HfGaSe (P4/nmm)
functional: r2SCAN
interband contribution to ε2 at 0.5 eV: 12
interband contribution to ε2 at 0.75 eV: 8.2
interband contribution to ε2 at 1 eV: 7.3
interband contribution to ε2 at 1.25 eV: 12
interband contribution to ε2 at 1.5 eV: 9.0
interband contribution to ε2 at 2 eV: 11

Pt2AgIn4 (R-3m)
functional: r2SCAN
interband contribution to ε2 at 0.5 eV: 88
interband contribution to ε2 at 0.75 eV: 64
interband contribution to ε2 at 1 eV: 34
interband contribution to ε2 at 1.25 eV: 21
interband contribution to ε2 at 1.5 eV: 15
interband contribution to ε2 at 2 eV: 10

Fe7PtN2 (Fm-3m)
functional: r2SCAN
interband contribution to ε2 at 0.5 eV: 47
interband contribution to ε2 at 0.75 eV: 45
interband contribution to ε2 at 1 eV: 41
interband contribution to ε2 at 1.25 eV: 28
interband contribution to ε2 at 1.5 eV: 21
interband contribution to ε2 at 2 eV: 20

GdEuH4 (P4/mmm)
functional: r2SCAN
interband contribution to ε2 at 0.5 eV: 9.4
interband contribution to ε2 at 0.75 eV: 24
interband contribution to ε2 at 1 eV: 7.1
interband contribution to ε2 at 1.25 eV: 2.8
interband contribution to ε2 at 1.5 eV: 2.5
interband contribution to ε2 at 2 eV: 2.8

PtTeS (P3m1)
functional: r2SCAN+rVV10
interband contribution to ε2 at 3 eV: 15
interband contribution to ε2 at 5 eV: 6.8

Cu2AuZn (P4/mmm)
functional: r2SCAN
interband contribution to ε2 at 0.5 eV: 77
interband contribution to ε2 at 0.75 eV: 27
interband contribution to ε2 at 1 eV: 10
interband contribution to ε2 at 1.25 eV: 5.6
interband contribution to ε2 at 1.5 eV: 3.7
interband contribution to ε2 at 2 eV: 4.5

Pd7Ba2 (R-3m)
functional: r2SCAN
interband contribution to ε2 at 0.5 eV: 42
interband contribution to ε2 at 0.75 eV: 32
interband contribution to ε2 at 1 eV: 31
interband contribution to ε2 at 1.25 eV: 25
interband contribution to ε2 at 1.5 eV: 25
interband contribution to ε2 at 2 eV: 18

Pt6Pd5Hf (P2/m)
functional: r2SCAN
interband contribution to ε2 at 0.5 eV: 123
interband contribution to ε2 at 0.75 eV: 69
interband contribution to ε2 at 1 eV: 47
interband contribution to ε2 at 1.25 eV: 39
interband contribution to ε2 at 1.5 eV: 32
interband contribution to ε2 at 2 eV: 23

AuAg2AsTe4 (P2/m)
functional: r2SCAN+rVV10
interband contribution to ε2 at 3 eV: 11
interband contribution to ε2 at 5 eV: 4.6

Rh6MgGeAs3 (P-6m2)
functional: r2SCAN
interband contribution to ε2 at 3 eV: 16
interband contribution to ε2 at 5 eV: 8.6

AuPt3Pd2 (C2/m)
functional: r2SCAN
interband contribution to ε2 at 0.5 eV: 128
interband contribution to ε2 at 0.75 eV: 73
interband contribution to ε2 at 1 eV: 51
interband contribution to ε2 at 1.25 eV: 37
interband contribution to ε2 at 1.5 eV: 28
interband contribution to ε2 at 2 eV: 18

Y2AsO (R-3m)
functional: r2SCAN
interband contribution to ε2 at 3 eV: 5.9
interband contribution to ε2 at 5 eV: 5.7